Simulation summary

Task: estimate the HSE06 result for Cl on O's site in TiNb3O6 (R-3) (site 18f at 0.08 0.24 0.17).
Answer: donor level (0/+) above E$_{v}$ 1.01 eV and donor level (0/+) below E$_{c}$ 0.35 eV

Q: What does HSE06 give for Te on the Mo site (Te$_{Mo}$) in orthorhombic MoZnTeO$_{6}$ (P2$_{1}$2$_{1}$2, orthorhombic)?
A: The transition level (0/2+) above E$_{v}$ is 0.96 eV, the transition level (0/2+) below E$_{c}$ is 3.17 eV, the transition level (2-/0) above E$_{v}$ is 2.76 eV and the transition level (2-/0) below E$_{c}$ is 1.37 eV.

Q: What does PBE0 give for a pair made of a substitutional Ga impurity at the Zn site and a vacant Zn site (Ga$_{Zn}$–Vac$_{Zn}$) in wurtzite zinc oxide?
A: The donor level (0/+) above E$_{v}$ is 0.79 eV and the acceptor level (-/0) above E$_{v}$ is 1.16 eV.

Task: estimate the HSE06 result for a vacant Sr site (Vac$_{Sr}$) in orthorhombic ZnSr$_{2}$P$_{2}$ (Cmc2$_{1}$, orthorhombic) (site 4a at 0 0.03 0) (remark: further charges may be stable).
Answer: transition level (2+/4+) above E$_{v}$ 0.01 eV, transition level (2+/4+) below E$_{c}$ 1.53 eV, transition level (2-/2+) above E$_{v}$ 0.26 eV and transition level (2-/2+) below E$_{c}$ 1.29 eV

Q: What does PBE0 give for a pair made of a substitutional F impurity at the O site and a substitutional Lu impurity at the Hf site (F$_{O}$–Lu$_{Hf}$) in monoclinic hafnium oxide?
A: The donor level (0/+) above E$_{v}$ is 0.60 eV and the acceptor level (-/0) above E$_{v}$ is 6.06 eV.

Task: estimate the HSE06 result for a vacant Mg site (Vac$_{Mg}$) in orthorhombic ordered Mg$_{0.75}$Hg$_{0.25}$S (Pmn2$_{1}$, orthorhombic) (site 4b at 0.25 0.67 0.0) (remark: further charges may be stable).
Answer: transition level (0/2+) above E$_{v}$ 1.26 eV and transition level (0/2+) below E$_{c}$ 1.96 eV

Q: What does HSE06 give for a substitutional W impurity at the Ta site (W$_{Ta}$) in tetragonal TaRhSr$_{2}$O$_{6}$ (I4/m, tetragonal)?
A: The donor level (0/+) above E$_{v}$ is 2.32 eV and the donor level (0/+) below E$_{c}$ is 0.69 eV.

Task: estimate the HSE06 result for a substitutional Cu impurity at the Sn site (Cu$_{Sn}$) in a-O-Sn (33.3 at.% Sn, balance O) (mean over sites) (remark: this method failed its lab check; a learned potential made the glass; only 3 of 6 sites gave a value; often metastable).
Answer: triple acceptor level (3-/2-) above E$_{v}$ 3.94 eV and triple acceptor level (3-/2-) below E$_{c}$ -1.66 eV

Q: What does HSE06 give for interstitial Te in Mg2TeS (P3m1) (remark: further charges may be stable)?
A: The transition level (0/2+) above E$_{v}$ is 0.03 eV and the transition level (0/2+) below E$_{c}$ is 2.37 eV.

Q: What does DD-RSH-CAM give for interstitial Ge in Mg6GeO8 (Fm-3m) (remark: further charges may be stable)?
A: The transition level (2+/4+) above E$_{v}$ is 5.01 eV, the transition level (2+/4+) below E$_{c}$ is 3.26 eV, the transition level (0/2+) above E$_{v}$ is 6.83 eV and the transition level (0/2+) below E$_{c}$ is 1.45 eV.

Task: estimate the HSE06 result for a substitutional Ni impurity at the Zr site (Ni$_{Zr}$) in monoclinic Zr$_{3}$Sr$_{2}$O$_{8}$ (C2/m, monoclinic) (site 4h at 0 0.26 0.5).
Answer: triple donor level (2+/3+) above E$_{v}$ 0.05 eV, triple donor level (2+/3+) below E$_{c}$ 5.45 eV, transition level (0/2+) above E$_{v}$ 1.08 eV, transition level (0/2+) below E$_{c}$ 4.43 eV, acceptor level (-/0) above E$_{v}$ 1.61 eV and acceptor level (-/0) below E$_{c}$ 3.89 eV

Q: What does DD-RSH-CAM give for a vacant F site (Vac$_{F}$) in fluoborite (Mg$_{3}$BO$_{3}$F$_{3}$)?
A: The donor level (0/+) above E$_{v}$ is 7.29 eV, the donor level (0/+) below E$_{c}$ is 3.43 eV, the acceptor level (-/0) above E$_{v}$ is 8.62 eV and the acceptor level (-/0) below E$_{c}$ is 2.11 eV.

Q: What does HSE06 give for a substitutional C impurity at the Si site (C$_{Si}$) in β-silicon nitride?
A: The donor level (0/+) above E$_{v}$ is 0.44 eV, the donor level (0/+) below E$_{c}$ is 5.33 eV, the transition level (2-/0) above E$_{v}$ is 4.26 eV and the transition level (2-/0) below E$_{c}$ is 1.52 eV.

Q: What does r2SCAN with HSE06 band edges give for Sn on the Lu site (Sn$_{Lu}$) in pyrochlore lutetium stannate?
A: The transition level (-/+) above E$_{v}$ is 2.98 eV and the transition level (-/+) below E$_{c}$ is 1.44 eV.

Task: estimate the HSE06 result for a substitutional P impurity at the Se site (P$_{Se}$) in orthorhombic CsAsSe$_{2}$ (Pbca, orthorhombic) (site 8c at 0.02 0.63 0.72) (remark: further charges may be stable).
Answer: acceptor level (-/0) above E$_{v}$ 0.82 eV and acceptor level (-/0) below E$_{c}$ 1.18 eV

Q: What does r2SCAN with HSE06 band edges give for Mg on Ga's site in Ga7AlO12 (P-1) (site 2i at 0.28 0.04 0.04) (remark: further charges may be stable)?
A: The acceptor level (-/0) above E$_{v}$ is 1.30 eV and the acceptor level (-/0) below E$_{c}$ is 3.08 eV.

Task: estimate the DD-RSH-CAM result for a substitutional As impurity at the Te site (As$_{Te}$) in rhombohedral InTe (indium monotelluride) (R3m, rhombohedral) (site 3a at 0 0 0.49).
Answer: acceptor level (-/0) above E$_{v}$ 0.03 eV and acceptor level (-/0) below E$_{c}$ 1.22 eV

Q: What does DD-RSH-CAM give for a vacant N site (Vac$_{N}$) in triclinic C$_{2}$H$_{4}$CdN$_{8}$O$_{2}$ (P-1, triclinic) (site 2i at 0.24 0.89 1.0)?
A: The donor level (0/+) above E$_{v}$ is 1.57 eV, the donor level (0/+) below E$_{c}$ is 4.96 eV, the acceptor level (-/0) above E$_{v}$ is 4.33 eV and the acceptor level (-/0) below E$_{c}$ is 2.20 eV.

Q: What does r2SCAN with HSE06 band edges give for interstitial H in Ir2S3 (Pbcn) (remark: further charges may be stable)?
A: The donor level (0/+) above E$_{v}$ is 1.55 eV and the donor level (0/+) below E$_{c}$ is 0.23 eV.

Task: estimate the HSE06 result for O on N's site in 3R beta-CuSCN (R3m).
Answer: donor level (0/+) above E$_{v}$ 0.72 eV, donor level (0/+) below E$_{c}$ 2.70 eV, acceptor level (-/0) above E$_{v}$ 1.58 eV and acceptor level (-/0) below E$_{c}$ 1.84 eV

Q: What does r2SCAN with HSE06 band edges give for a substitutional Sb impurity at the Zr site (Sb$_{Zr}$) in m-zirconia?
A: The transition level (-/+) above E$_{v}$ is 3.17 eV and the transition level (-/+) below E$_{c}$ is 2.04 eV.

Q: What does HSE06 give for a Li interstitial (Li$_{i}$) in triclinic WLi$_{4}$O$_{5}$ (P-1, triclinic) (remark: further charges may be stable)?
A: The donor level (0/+) above E$_{v}$ is 4.28 eV and the donor level (0/+) below E$_{c}$ is 0.78 eV.

Q: What does HSE06 give for a substitutional F impurity at the O site (F$_{O}$) in monoclinic Bi$_{2}$Sr$_{2}$O$_{5}$ (P2$_{1}$/m, monoclinic) (site 4f at 0.19 0.51 0.93)?
A: The donor level (0/+) above E$_{v}$ is 2.77 eV, the donor level (0/+) below E$_{c}$ is 0.45 eV, the acceptor level (-/0) above E$_{v}$ is 2.89 eV and the acceptor level (-/0) below E$_{c}$ is 0.32 eV.

Task: estimate the HSE06 result for a pair made of a substitutional O impurity at the N site and an interstitial F atom (O$_{N}$–F$_{i}$) in α-gallium nitride (remark: O_N–F_i(+2) can rearrange into a lower defect).
Answer: transition level (0/2+) above E$_{v}$ 0.11 eV and transition level (0/2+) below E$_{c}$ 3.09 eV

Task: estimate the HSE06 result for a S interstitial (S$_{i}$) in triclinic GaLu$_{5}$S$_{9}$ (P-1, triclinic).
Answer: transition level (0/2+) above E$_{v}$ 0.62 eV, transition level (0/2+) below E$_{c}$ 2.14 eV, transition level (2-/0) above E$_{v}$ 2.61 eV and transition level (2-/0) below E$_{c}$ 0.15 eV

Task: estimate the r2SCAN with HSE06 band edges result for a substitutional Er impurity at the Ba site (Er$_{Ba}$) in orthorhombic Ba$_{2}$Si (dibarium silicide) (Pnma, orthorhombic) (site 4c at 0.15 0.25 0.58) (remark: further charges may be stable; 4f levels left out).
Answer: donor level (0/+) above E$_{v}$ 0.30 eV and donor level (0/+) below E$_{c}$ 0.00 eV

Q: What does DD-RSH-CAM give for an Al interstitial (Al$_{i}$) in monoclinic Al$_{2}$Se$_{3}$ (aluminum selenide) (Cc, monoclinic) (remark: further charges may be stable)?
A: The transition level (+/3+) above E$_{v}$ is 1.61 eV, the transition level (+/3+) below E$_{c}$ is 1.86 eV, the transition level (-/+) above E$_{v}$ is 2.98 eV and the transition level (-/+) below E$_{c}$ is 0.48 eV.

Q: What does HSE06 give for a vacant Si site (Vac$_{Si}$) in orthorhombic CaSrSi (Pnma, orthorhombic) (remark: further charges may be stable)?
A: The double donor level (+/2+) above E$_{v}$ is 0.78 eV and the double donor level (+/2+) below E$_{c}$ is 0.07 eV.

Q: What does r2SCAN with HSE06 band edges give for Te on As's site in Ca5Ga2As6 (Pbam) (site 4h at 0.16 0.1 0.5)?
A: The donor level (0/+) above E$_{v}$ is 0.53 eV, the donor level (0/+) below E$_{c}$ is 0.18 eV, the acceptor level (-/0) above E$_{v}$ is 0.56 eV and the acceptor level (-/0) below E$_{c}$ is 0.14 eV.

Q: What does DD-RSH-CAM give for a substitutional Sb impurity at the Te site (Sb$_{Te}$) in monoclinic CaTe$_{2}$O$_{5}$ (P2$_{1}$/c, monoclinic) (site 4e at 0.35 0.14 0.49) (remark: further charges may be stable)?
A: The transition level (-/+) above E$_{v}$ is 2.46 eV and the transition level (-/+) below E$_{c}$ is 3.73 eV.

Q: What does r²SCAN give for a pair made of substitutional Sn and an interstitial N atom (Sn$_{Si}$–N$_{i}$) in c-silicon?
A: The donor level (0/+) above E$_{v}$ is 0.36 eV and the acceptor level (-/0) above E$_{v}$ is 0.80 eV.

Q: What does HSE06 give for a substitutional C impurity at the P site (C$_{P}$) in tetragonal ordered Ga$_{0.5}$Al$_{0.5}$P (P-4m2, tetragonal)?
A: The acceptor level (-/0) above E$_{v}$ is 0.06 eV and the acceptor level (-/0) below E$_{c}$ is 2.23 eV.